Crystal; Theory; Remark; Energy above the convex hull [meV per atom]; Density [g/cm³]
Ruddlesden–Popper SrDy2Al2O7; r2SCAN; 4f levels left out; 0.0; 7.25